Simulation summary

According to r2SCAN meta-GGA, CdTcO4I (#12) has a mean Bader atomic volume of cadmium of 16.7 Å^3, a mean Bader atomic volume of technetium of 11.6 Å^3, a mean Bader atomic volume of oxygen of 17.9 Å^3 and a mean Bader atomic volume of iodine of 47.0 Å^3. According to r2SCAN+rVV10, Ba2Bi2O2Te3 (#12) (600 K) has a phonon frequency below which 50% of the heat is carried of 35 1/cm and a phonon frequency below which 90% of the heat is carried of 131 1/cm. According to r2SCAN meta-GGA, Ca3Ir3Zn (#63) has a Ca 3d PDOS at EF (states/eV/Ca atom) of 0.13, an Ir 5d PDOS at EF (states/eV/Ir atom) of 0.68 and a Zn 3d PDOS at EF (states/eV/Zn atom) of 0.021. According to r2SCAN meta-GGA, the UCu4Al8 (101) surface (#139) (outermost layer Al, subsurface UCu2Al2) has a work function Φ of 4.03 eV. At the r2SCAN with HSE06 band edges level, a substitutional fluorine impurity at the oxygen site (FO) in pyrite-type magnesium peroxide (remark: further charges may be stable) shows a N_unpaired (q = 0) of 1 and a N_unpaired (q = -1) of 0.00. At the r2SCAN+rVV10 level, the tetragonal Fe2B(001)/cubic BeSe(100) interface shows a shortest interatomic distance across the interface of 2.05 angstrom and an interfacial dipole energy of -1.09 eV. At the r2SCAN+rVV10 with HSE06 band edges level, monolayer Mo0.25W0.75Te2 stacked on monolayer MoSTe shows a conduction band step from MoSTe to Mo0.25W0.75Te2 of -0.319 eV. At the DD-r2SCANH with spin-orbit coupling level, CdBe4Te5 (I-4) shows an Eg^dir − Eg (DD-r2SCANH) of 0.68 eV. At the r2SCAN meta-GGA level, the V3W (211) surface (#225) shows a work function Φ of 4.07 eV. According to r2SCAN+U shifted to the HSE06 gap, cryolite-type sodium hexafluoromanganate(III) has a n∞ of 1.42, an optical dielectric constant of 2.02, an index of refraction at 589 nm of 1.43, a Δn (long-wavelength limit) of 0.064, a double refraction for 589 nm light of 0.069 and a reciprocal dispersive power of 60. At the r2SCAN meta-GGA level, Y3AuC (#62) shows a g(EF) of 0.75 per eV per atom. According to r2SCAN meta-GGA, the interface between MoSi2 and Cd2SeTe(110) has an interfacial energy of 1.77 J/m^2. According to r2SCAN+U, AgVP2O7 (#14) has a highest magnetic moment on any atom of 1.55 μB, a saturation magnetic polarisation Js of 0.18 T and an energy advantage of parallel spin alignment over the best alternative arrangement of 1 meV per magnetic atom. According to r2SCAN meta-GGA, HfZr2Ni4Bi2Sb2 (I-42m) has a calculated bandgap of 0.50 eV. According to r2SCAN meta-GGA, Y3AgGa2 (P-3m1) has a main component Vzz of the EFG tensor at Ag of 0.09 ×10²¹ V/m² and an EFG asymmetry parameter η at the Ag site of 0.00. At the r2SCAN meta-GGA level, SrMg2P2 (P-3m1) shows an average self-force constant of Sr of 76 N/m, an average self-force constant of Mg of 95 N/m and an average self-force constant of P of 118 N/m. At the r2SCAN+rVV10 level, NaTl2InCl4 (P2/m) shows a mean Bader atomic volume of sodium of 10.0 Å^3, a mean Bader atomic volume of thallium of 31.7 Å^3, a mean Bader atomic volume of indium of 28.8 Å^3 and a mean Bader atomic volume of chlorine of 33.2 Å^3. According to r2SCAN meta-GGA, Y2TaIr4Ge3 (#115) has a volume per atom of 18.1 Å3/atom. At the r2SCAN meta-GGA level, Sr2Pt4SnAs3 (#115) shows a g(EF) of 0.60 per eV per atom. According to r2SCAN meta-GGA, ScIn3S6 (R3) has a position of the strongest infrared absorption band of 257 1/cm, an infrared intensity IIR of the strongest IR-active phonon of 2901 km/mol, a total IR intensity of 6482 km/mol and a maximum polar LO phonon wavenumber of 360 1/cm. According to r2SCAN meta-GGA, Ca5MgIn6 (Immm) has a shortest Mg–In bond length of 3.05 angstrom and a shortest Ca–In bond length of 3.21 angstrom. At the HSE06 hybrid DFT level, Cu3B5O9 (#19) shows a calculated minimum direct energy gap of 3.42 eV. At the r2SCAN+rVV10 level, ZrI4 (zirconium tetraiodide) (#15) shows a Zr 4d orbital occupancy per atom of 2.7, an I 5p orbital occupancy per atom of 5.2 and a centroid of the occupied I 5p PDOS (E_VBM = 0) of -1.62 eV. At the r2SCAN meta-GGA level, Pd2Au3Sn2 (#12) shows a main component Vzz of the EFG tensor at Pd of -4.03 ×10²¹ V/m², an EFG asymmetry parameter η at the Pd site of 0.10, a magnitude of the Pd quadrupole coupling constant of 64.3 MHz, a highest Pd NQR frequency of 19.2 MHz, a main component Vzz of the EFG tensor at Sn of -13.3 ×10²¹ V/m² and an EFG asymmetry parameter η at the Sn site of 0.22. According to r2SCAN meta-GGA, Na2HfSi4O11 (#15) has an E_hull of 0.0 meV atom⁻¹, a cohesive energy (E_coh) of 6.28 eV atom⁻¹, a ρ_calc of 3.63 g/cm³ and a ΔEf with SOC of -3.030 eV atom⁻¹. At the r2SCAN+rVV10 level, C20H12Ag2O4 (#15) shows a G-modulus of 10.0 GPa, a Young's modulus of 25.4 GPa, a Poisson ratio (ν) of 0.27, a ρ_calc of 2.27 g/cm³, an inverse volume compressibility of 10.7 GPa and a Ranganathan–Ostoja-Starzewski anisotropy index of 11. According to r2SCAN + SOC, Hg2O(NO3) (P21/c) has a SOC-induced valence-band spin splitting of 0.00 meV, a coefficient α of the SOC-induced valence-band spin splitting of 0.00 eV Å, a spin-splitting energy ΔE (CB) of 0.00 meV and a spin-splitting strength α in the conduction band of 0.00 eV Å. At the r2SCAN meta-GGA level, an isolated Au solute atom in δ′-niobium mononitride (#194) shows an enthalpy of solution of Au substituting for Nb of 4.71 eV, a solution energy of Au on the Nb site at saturation of 4.71 eV and an Au_Nb defect relaxation volume ΔV_rel of 4.2 Å^3. At the r2SCAN+rVV10 level, W3Se2S4 (#187) shows a me* in the ab plane of 0.30 m0. At the r2SCAN+rVV10 level, VSnS3Te (#156) shows an average DOS within approximately ±0.2 eV of the Fermi level of 0.615 states/eV per atom, a near-EF spin polarization of 67.09 % and a maximum local spin moment of 1.484 μB. According to r2SCAN meta-GGA, V5Mn4Rh (#123) has a real part of the dielectric constant at a wavelength of 633 nm of 0.87 and an ε″(633 nm) of 20. According to HSE06 hybrid DFT, the Nb2S9 (1-10) surface (#2) (outermost layer S, subsurface S and 2 S, from the bulk band edges) has a conduction band minimum below the vacuum level of 3.44 eV.